Calculated properties

Task: estimate the r2SCAN+U result for MnPt3O6 in Cmmm, no. 65.
Answer: volume of the unit cell 228.8 Å³ and number of formula units Z 2

Task: estimate the r²SCAN result for Eu3Sb4S9 in Pnma, no. 62.
Answer: volume of the unit cell (Z = 4) 1576 Å³